Computed values

rhombohedral UYPb₂S₆ (space group R3) by r2SCAN+rVV10 → largest magnetic moment from the spin density integrated over an atomic sphere 1.19 Bohr magnetons